{"compound": "In₂SiH₂Te₂", "space_group": "Imm2, No. 44", "method": "DFT-r2SCAN", "unit cell volume [Å³]": 383.5, "number of atoms in the cell": 14}
{"compound": "BaGeBi2", "space_group": "Cmcm", "method": "PET-MAD-S 1.6 (machine-learned potential)", "remark": "doubtful: it relaxed to a cell whose proportions differ from the given one's by over 8%", "unit cell volume (16 atoms) [Å³]": 516.9}
{"compound": "famatinite Cu3SbS4", "space_group": "I-42m", "method": "DFT-r2SCAN", "volume of the unit cell [Å³]": 309.8, "number of atoms in the cell": 16}
{"compound": "AgAl2S3I", "space_group": "Cm", "method": "DFT-PBEsol", "unit cell volume (14 atoms) [Å³]": 332.3, "volume per atom [Å³]": 23.73}